Calculated properties

## AlGaN$_2$(100) [Pmc2$_1$] [wurtzite (11-20)]/calcium metaniobate (010) [Pbcn] heterointerface
r2SCAN+rVV10 with HSE06 band edges results
valence band offset (AlGaN$_2$ relative to CaNb$_2$O$_6$): 1.52 eV
conduction band offset (AlGaN$_2$ relative to CaNb$_2$O$_6$): 0.621 eV

## Ba$_4$As$_2$O(001) [I4/mmm]/yttrium oxide (110) [Ia$\bar{3}$] heterointerface
r2SCAN+rVV10 with HSE06 band edges results
valence band offset (Ba$_4$As$_2$O relative to Y$_2$O$_3$): 3.31 eV
conduction band offset (Ba$_4$As$_2$O relative to Y$_2$O$_3$): -1.24 eV

## beryllium telluride (110) [F$\bar{4}$3m]/silver indium sulfide (110) [I$\bar{4}$2d] heterointerface
r2SCAN+rVV10 with dielectric-dependent hybrid r2SCAN band edges results
remark: not checked against measurements
valence band offset (BeTe relative to AgInS$_2$): 0.83 eV
conduction band offset (BeTe relative to AgInS$_2$): 1.80 eV

## Fm-3m CaF2(111) on Pmn21 Ag3PS4(010)
r2SCAN+rVV10 with HSE06 band edges results
valence band offset (CaF$_2$ relative to Ag$_3$PS$_4$): -3.99 eV
conduction band offset (CaF$_2$ relative to Ag$_3$PS$_4$): 3.20 eV

## silver(III) oxide (010) [Fdd2]/copper gallium diselenide (103) [I$\bar{4}$2d] heterointerface
r2SCAN+rVV10 with HSE06 band edges results
valence band offset (Ag$_2$O$_3$ relative to CuGaSe$_2$): -0.979 eV
conduction band offset (Ag$_2$O$_3$ relative to CuGaSe$_2$): -0.642 eV

## Fm-3m NaCl(100) on Fd-3m CoAl2O4(100)
r2SCAN+rVV10 with HSE06 band edges results
valence band offset (NaCl relative to CoAl$_2$O$_4$): -1.77 eV
conduction band offset (NaCl relative to CoAl$_2$O$_4$): -0.172 eV

## praseodymium oxybromide (001) [P4/nmm]/copper tantalum telluride (100) [P$\bar{4}$3m] heterointerface
r2SCAN+rVV10 with HSE06 band edges results
remark: 4f levels left out
valence band offset (PrOBr relative to Cu$_3$TaTe$_4$): -2.75 eV
conduction band offset (PrOBr relative to Cu$_3$TaTe$_4$): 1.00 eV

## barium zincate (10$\bar{1}$0) [P3$_1$21]/KHoS$_2$(0001) [R$\bar{3}$m] heterointerface
r2SCAN+rVV10 with HSE06 band edges results
remark: 4f levels left out
valence band offset (BaZnO$_2$ relative to KHoS$_2$): -0.66 eV
conduction band offset (BaZnO$_2$ relative to KHoS$_2$): 0.14 eV

## F-43m AlAs(110) on I4mm BaSrTi2O6(100) [perovskite (110)]
r2SCAN+rVV10 with HSE06 band edges results
valence band offset (AlAs relative to BaSrTi$_2$O$_6$): 3.19 eV
conduction band offset (AlAs relative to BaSrTi$_2$O$_6$): 1.87 eV

## neodymium gallate (100) [Pnma]/lanthanum aluminate (110) [Pm$\bar{3}$m] heterointerface
r2SCAN+rVV10 with HSE06 band edges results
remark: 4f levels left out
valence band offset (NdGaO$_3$ relative to LaAlO$_3$): -0.369 eV
conduction band offset (NdGaO$_3$ relative to LaAlO$_3$): 0.437 eV

## PrSF(001) [P4/nmm]/RbHoS$_2$(10$\bar{1}$1) [R$\bar{3}$m] heterointerface
r2SCAN+rVV10 with HSE06 band edges results
remark: 4f levels left out
valence band offset (PrSF relative to RbHoS$_2$): -0.173 eV
conduction band offset (PrSF relative to RbHoS$_2$): -1.25 eV

## zirconium disulfide (0001) [P$\bar{3}$m1]/CaAgP(10$\bar{1}$0) [P$\bar{6}$2m] heterointerface
r2SCAN+rVV10 with HSE06 band edges results
valence band offset (ZrS$_2$ relative to CaAgP): -1.36 eV
conduction band offset (ZrS$_2$ relative to CaAgP): 0.17 eV

## Fm-3m HgF2(111) on F-43m GaAs(111)B, fit 2
r2SCAN+rVV10 with HSE06 band edges results
valence band offset (HgF$_2$ relative to GaAs): -2.55 eV
conduction band offset (HgF$_2$ relative to GaAs): -1.37 eV

## Pm-3m Ca3PN(110) on F-43m AlP(110)
r2SCAN+rVV10 with HSE06 band edges results
valence band offset (Ca$_3$PN relative to AlP): 1.64 eV
conduction band offset (Ca$_3$PN relative to AlP): 0.99 eV

## potassium aurate (010) [Pmmm]/barium stannate (100) [Pm$\bar{3}$m] heterointerface
r2SCAN+rVV10 with HSE06 band edges results
valence band offset (KAuO$_2$ relative to BaSnO$_3$): 1.38 eV
conduction band offset (KAuO$_2$ relative to BaSnO$_3$): 1.69 eV

## gallium arsenide (111)A [F$\bar{4}$3m]/BaMg$_2$Sb$_2$(0001) [P$\bar{3}$m1] heterointerface, coincidence cell 2
r2SCAN+rVV10 with HSE06 band edges results
valence band offset (GaAs relative to BaMg$_2$Sb$_2$): 0.128 eV
conduction band offset (GaAs relative to BaMg$_2$Sb$_2$): 0.268 eV